First-principles data

We ran DFT-r2SCAN on Cu$_2$InMg$_2$ (space group C2/m) (remark: metallic, and in good metals electrons carry most of the heat) and found that its Pugh's ratio B/G is 2.36, its longitudinal elastic wave velocity (v$_l$) is 4.56 km/s, its transverse wave speed c$_T$ is 2.37 km/s, its average acoustic velocity is 2.65 km/s, its Debye characteristic temperature is 304 K and its κ$_L$,min is 0.77 W/(m K).

When K4Sc3PaTe8 (space group R-3m) is calculated with r2SCAN+rVV10, the absolute value of the spin moment μ$_S$ at the Pa site (SOC included) is 1.12 Bohr magnetons and the spin contribution to the total magnetic moment with SOC is 0.08 μB per formula unit.

When SnGeSiO6 (space group P312) (-4.5% biaxial strain in the (0001) plane, other dimensions held) is calculated with DFT-PBEsol (remark: without LO-TO splitting), the highest optical phonon frequency at Γ is 859 cm-1.

We ran DFT-PBEsol on Ag$_2$MgS$_4$Ti (space group I$\bar{4}$) and found that its bulk elastic modulus is 65 GPa.

We ran r2SCAN+rVV10 on Cr2TaZrC4 (space group P2/m) (remark: not the ground state) and found that its electronic density of states near the Fermi level (within about 0.2 eV) is 0.347 states/eV per atom, its spin polarization near E$_F$ is 55.76 % and its largest atomic spin magnetic moment is 2.291 Bohr magnetons.

When TeV (space group P4/nmm) is calculated with r2SCAN with spin–orbit coupling, the local orbital moment on V for spin quantisation along the c axis is -0.016 Bohr magnetons.

We ran DFT-r2SCAN on Cu$_2$Ge$_2$Mg$_2$Sr (space group R$\bar{3}$m) and found that its unscreened intraband plasma energy is 3.71 eV, its smallest principal value of unscreened ħω_p is 2.82 eV, its lowest plasmon energy is 1.01 eV, its energy width of the transparent range above the plasmon is 0.00 eV, its solar absorptance at zero transmittance is 56 % and its visible light transmittance of a 10 nm film is 28 %.

We ran DFT-HSE06 on K2MoBr4Cl2 (space group C2/m) and found that its highest Mo on-site moment magnitude within atom-centered spheres is 1.39 Bohr magnetons.

We ran DFT-r2SCAN on B$_3$Co$_2$Ta (space group Pnma) and found that its plasma energy ħω_p is 2.40 eV, its RMS Fermi velocity is 2.35 ×10⁵ m/s, its interconnect figure of merit ρλ is 22.0 ×10⁻¹⁶ Ω m², its minimum plasma energy ħω_p is 2.32 eV, its ħω_p (max) is 2.45 eV and its figure of merit ρλ along the optimal transport axis is 21.5 ×10⁻¹⁶ Ω m².

When AuI$_3$K (space group P2$_1$/c) is calculated with r2SCAN+rVV10, the per-atom electron population of the occupied K(3p) states is 6.0, the barycentre of the filled part of the K 3p band referenced to the valence band edge E$_v$ is -13.29 eV, the per-atom electron population of the occupied Au(5d) states is 9.5, the barycentre of the filled part of the Au 5d band referenced to the valence band edge E$_v$ is -3.54 eV, the per-atom electron population of the occupied I(5p) states is 5.4 and the barycentre of the filled part of the I 5p band referenced to the valence band edge E$_v$ is -1.87 eV.

We ran r2SCAN+rVV10 on ordered BaTe$_{0.5}$S$_{0.5}$ (space group R$\bar{3}$m) and found that its bulk elastic modulus is 38 GPa.

We ran DFT-r2SCAN on CuInSe$_3$Zr (space group P2$_1$/m) and found that its electron DOS mass m$_{de}$ is 1.5 m_0, its N$_c$ at 300 K is 4.7e+19 per cm³, its energy difference between the first and second conduction bands is 0.19 eV, its effective hole mass is 0.45 m_0, its density-of-states mass m$_d$* for holes is 0.44 m_0 and its effective density of states in the valence band at 300 K is 7.3e+18 per cm³.

When AcCuGa6 (space group P4/mmm) is calculated with DFT-r2SCAN, the Ac 6d contribution to N(E$_F$) in states per eV per Ac atom is 0.21, the Ac 5f contribution to N(E$_F$) in states per eV per Ac atom is 0.11, the Cu 3d contribution to N(E$_F$) in states per eV per Cu atom is 0.039, the Ga 4s contribution to N(E$_F$) in states per eV per Ga atom is 0.044 and the Ga 4p contribution to N(E$_F$) in states per eV per Ga atom is 0.15.

We ran DFT-HSE06 on CaCuZn (space group Imma) and found that its theoretical energy band gap is 0.00 eV.

When CrK$_2$Np$_2$Se$_6$ (space group C2/m) is calculated with r2SCAN+rVV10, the chromium site moment is 3.05 Bohr magnetons.

When a calcium antisite on the bismuth site in AgBiCa$_2$S$_4$ (space group Fmm2) is calculated with r2SCAN with HSE06 band edges (remark: further charges may be stable), the acceptor level (0/-) above E$_v$ is 0.09 eV and the acceptor level (0/-) below E$_c$ is 1.22 eV.

When Ag$_2$InLa (space group P6$_3$/mmc) is calculated with DFT-r2SCAN, the absorptive part of the interband relative permittivity at 0.5 eV is 73, the absorptive part of the interband relative permittivity at 0.75 eV is 43, the absorptive part of the interband relative permittivity at 1 eV is 30, the absorptive part of the interband relative permittivity at 1.25 eV is 17, the absorptive part of the interband relative permittivity at 1.5 eV is 15 and the absorptive part of the interband relative permittivity at 2 eV is 14.

When CsS$_3$ (space group P$\bar{1}$) is calculated with r2SCAN with spin–orbit coupling, the energy separation of the spin-split valence bands is 0.00 meV, the spin-splitting parameter α of the valence band is 0.00 eV Å, the spin splitting of the conduction band is 0.00 meV and the conduction-band spin-splitting constant α is 0.00 eV Å.

We ran HSEsol on CoMo$_5$Ti$_2$ (space group Pmmm) (+1% uniaxial strain along [100]) and found that its net magnetization is 0.16 μ_B/atom.

We ran DFT-r2SCAN on HfMgSn$_2$ (space group R$\bar{3}$m) and found that its average QTAIM charge of Mg is 1.48 e, its average QTAIM charge of Hf is 0.85 e and its average QTAIM charge of Sn is -1.17 e.

We ran DFT-r2SCAN on Ag$_9$BS$_6$ (space group P1) and found that its V/N is 18.7 Å^3/atom.

We ran DFT-r2SCAN on the (0001) face of C$_3$GaNb$_4$ (space group P6$_3$/mmc) and found that its E$_{surf}$ is 2.34 J/m².

When CaCl$_2$(H$_2$O)$_2$ in bilayer form is calculated with r2SCAN+rVV10, the separation energy per unit area is 0.338 J/m², the interfacial shear stiffness is 18.3 GPa/nm and the interlayer gap between outermost atomic planes is 0.890 Å.

We ran DFT-r2SCAN on Ca5Pt2Ge (space group I4/mcm) and found that its average QTAIM charge of Ca is 1.30 e, its average QTAIM charge of Pt is -1.99 e and its average QTAIM charge of Ge is -2.52 e.